We ran r2SCAN+rVV10 on Br8Hg2PtTl2 (space group C2/m) and found that its hull distance is 16 meV/atom, its cohesive energy (E_coh) is 2.49 eV per atom, its density is 6.99 g/cm^3 and its SOC-corrected formation energy is -0.591 eV per atom.